Formula & Symmetry & Case & Theory & Result \\
\hline
Ba$_{4}$CaPtIn$_{2}$ & #69 & no spin & r²SCAN & V/N 40.1 Å³ per atom \\
Nb$_{3}$W & #225 & - & PBEsol & ρ 11.37 g/cm^3; ⟨d$_{NN}$⟩ 2.799 Å; lattice parameter along the a axis 6.464 Å; average distance between Nb and its 8 nearest neighbours 2.799 Å; average distance between W and its 8 nearest neighbours 2.799 Å \\